ZnCd3Se4 (P-43m); Stillinger-Weber (force field); unit cell volume: 211.2 Å³; number of formula units Z: 1